r2SCAN predicts that ZnNiErSi₂ (#119) has a unit cell volume of 153.6 Å³, a number of atoms in the cell of 10 and a volume per atom of 15.36 Å³.

PBEsol gives PtRhY (#74) a unit cell volume (Z = 4) of 212.4 Å³.

r2SCAN predicts that BiO₂ (bismuth tetroxide) (#191) has a unit-cell volume of 396.2 Å³ and a number of atoms in the cell of 12.

r²SCAN+rVV10 predicts that Ruddlesden–Popper potassium tetrafluoronickelate (remark: not the ground state) has a conventional cell volume (14 atoms) of 205.1 Å³.

r2SCAN gives AgPdBaSb₂ (#129) a cell volume V of 257.0 Å³ and a number of atoms in the cell of 10.

r²SCAN+U predicts that CoBaO₂ (#152) has a volume of the conventional unit cell of 202.0 Å³ and a number of atoms in the cell of 12.

r²SCAN+rVV10 predicts that YC (yttrium monocarbide) (#12) has a unit cell volume (16 atoms) of 286.2 Å³.

EAM (force field) predicts that NiPtCo (#156) has a unit cell volume of 36.64 Å³, a number of formula units Z of 1 and a volume per atom of 12.21 Å³.